Computed values

- SrCa3Ge2O8 in Pm: DFT (PBEsol) volume 12.1 Å³/atom
- HfZrN2 in R-3m: DFT (LDA) volume 11.4 Å³/atom
- Na2CdCl4 in Cmmm: r2SCAN+D4 volume 24.5 Å³/atom
- Tl2Mg3Cl8 in C2/m: r2SCAN+rVV10 volume 26.8 Å³/atom
- SnSi4C3Ge2 in Imm2: GFN1-xTB (tight binding) volume 16.3 Å³/atom
- Hg3Se2F2 in I213: DFT (r2SCAN) volume 21.5 Å³/atom
- LaNi2Pt3 in P6/mmm: DFT (r2SCAN) volume 16.8 Å³/atom
- NdCuSn3 in I4mm: hybrid DFT (HSE06) (remark: not the ground state) volume 24.8 Å³/atom